* rhombohedral bismuth magnesium aluminum oxide BiMg2AlO6 (R3): r2SCAN bulk modulus B 172 GPa
* rhombohedral silver tantalum oxide Ag2Ta4O11 (R-3c), Ti(Ta), 18e site (0.36, 0, 0.25), in equilibrium with the decomposition products of the host: r2SCAN with HSE06 band edges (remark: further charges may be stable) defect formation energy ΔHD,q (q = +1, EF = EV) 1.33 eV, defect formation energy ΔHD,q (q = 0, EF = EV) 1.32 eV, defect formation energy ΔHD,q (q = -1, EF = EV) 2.20 eV
* cubic scandium aluminum oxide Sc3AlO (Pm-3m): r2SCAN E_surf for the lowest-energy termination of the most easily formed face 1.21 J/m2, work function of the most stable termination of the lowest-energy surface 3.22 eV
* monoclinic RbBiGeS4 (P21/c): revPBE enthalpy of formation -0.62 eV/atom
* hexagonal calcium hexaaluminate (P63mc): r2SCAN bulk modulus B 202 GPa
* tetragonal lanthanum nickel tin nitride LaNiSnN (P4/nmm): HSE06 calculated energy gap 0.00 eV
* monoclinic calcium palladium silicide Ca2Pd3Si2 (C2/m): r2SCAN stiffness matrix element C44 49.6 GPa, stiffness matrix element C55 30.4 GPa, stiffness matrix element C66 31.4 GPa, stiffness matrix element C15 -8.2 GPa, stiffness matrix element C25 -9.0 GPa, stiffness matrix element C35 14.9 GPa
* cubic gold copper antimonide AuCuSb (F-43m): PBEsol enthalpy of formation 0.05 eV/atom
* Sc6HfZr2 (C2/m): r2SCAN stiffness matrix element C46 6.0 GPa
* orthorhombic zirconium sulfide ZrS5 (Cmcm): vdW-DF3-opt2 mass per unit volume 3.16 g/cc, energy relative to the most stable decomposition products 131 meV/atom, DOS(EF) 0.01 per eV per atom
* TiSi(010) contact on Si(110): HSE06 (remark: an idealized interface; the same calculation in r2SCAN failed its lab check) electron barrier height 0.42 eV, hole barrier height 0.73 eV
* triclinic Li2C2O2N8·4H2O (P-1): r2SCAN+rVV10 stiffness matrix element C45 -12.6 GPa, stiffness matrix element C46 2.4 GPa, stiffness matrix element C56 2.6 GPa
* Cu2Sb3 (R-3c): r2SCAN principal component of the electric field gradient at the copper site -1.10 ×10²¹ V/m², EFG asymmetry (Cu) 0.00, magnitude of e²qQ/h at the Cu site 5.86 MHz, highest Cu NQR frequency 2.93 MHz, principal component of the electric field gradient at the antimony site 13.1 ×10²¹ V/m², EFG asymmetry (Sb) 0.88
* hexagonal lithium niobite (P63/mmc), +3% uniaxial deformation along [11-20]: HSE06 calculated lowest direct band-gap energy E_dir 2.064 eV
* tetragonal intermetallic Sc2HfZn3 (P4/mmm): r2SCAN enthalpy of formation -0.34 eV/atom
* TaCoSi (P21/m): HSE06 calculated energy gap 0.00 eV
* monoclinic rubidium lithium cerium telluride Rb2Li2CeTe4 (C2/m): r2SCAN+rVV10 distance between the nearest lithium and tellurium atoms 2.75 Å, distance between the nearest cerium and tellurium atoms 3.08 Å, distance between the nearest rubidium and tellurium atoms 3.69 Å
* orthorhombic Al3GaN2AsSb (Pmm2): PET-MAD-S 1.6 (machine-learned potential) average volume per atom 17.7 Å^3/atom
* orthorhombic calcium magnesium platinum phosphide CaMgPt2P2 (Pmc21): r2SCAN average volume per atom 18.3 Å^3/atom
* orthorhombic Rb2VO(P2O7) (P212121), (001) surface, O-terminated, with O and O beneath: r2SCAN+U azimuthally averaged tensile surface stress 0.3 N/m
* calcium fluoride, diffusion of interstitial nickel, fluorite-type, net charge 0: RPA+ on HSE06's orbitals (remark: this method missed its lab check) 3D migration barrier 0.70 eV
* LiTlThSe3 (Cmcm): r2SCAN + spin-orbit coupling valence-band spin splitting 0.00 meV, linear spin-splitting coefficient for holes 0.00 eV Å, conduction-band spin splitting 0.00 meV, k-linear conduction-band spin-splitting coefficient 0.00 eV Å
* rhombohedral rubidium indium actinium iodide RbIn2AcI6 (R3): r2SCAN+rVV10 Rb 4p electron count per atom (filled states) 6.0, centre of gravity of the occupied Rb 4p states with respect to the top of the valence band -10.95 eV, In 5s electron count per atom (filled states) 1.9, centre of gravity of the occupied In 5s states with respect to the top of the valence band -2.85 eV, In 5p electron count per atom (filled states) 1.0, Ac 6d electron count per atom (filled states) 1.7
* cubic titanium copper oxide Ti3Cu2O (001) surface (P4132), t_film = 6.6 Å: r2SCAN vacuum work function 3.86 eV
* LiGaO2(100) (β-NaFeO2 type) covered by CuAu(101): r2SCAN+rVV10 interface distance d_int 2.11 Å
* rhombohedral sodium cerium plutonium sulfide Na4CePu3S8 (R-3m): r2SCAN formation energy relative to the convex hull 0.0 meV/atom, atomization energy per atom 4.58 eV/atom, mass per unit volume 5.26 g/cc
* rhombohedral scandium aluminum oxide Sc3AlO6 (R-3), Al 2p3/2 core level: HSE06 EB referred to the valence-band maximum (VBM) 70.37 eV
* monoclinic PbFe3O(PO4)3 (P21/m): r2SCAN+U Js 0.23 T
* rhombohedral molybdenum manganese silicide Mo2Mn3Si (R-3m): r2SCAN average Mo Bader charge 0.28 e, average Mn Bader charge 0.02 e, average Si Bader charge -0.64 e
* tetragonal iron platinum antimonide FePt5Sb (P4/mmm): r2SCAN abs(m_spin) on Fe (SOC) 3.60 Bohr magnetons, abs(m_spin) on Pt (SOC) 0.18 Bohr magnetons
* rhombohedral intermetallic Mg16HfAl12 (R3m): r2SCAN Hf 5d projected DOS at the Fermi level (states/eV per Hf atom) 1.13, Al 3p projected DOS at the Fermi level (states/eV per Al atom) 0.30
* monoclinic potassium gallium chromium oxide KGaCr2O8 (C2/m): r2SCAN Frohlich constant for electrons 5.56, Fröhlich electron-phonon coupling parameter for holes 5.40, binding energy E_pol of a hole polaron 286 meV, average ħω_LO 50 meV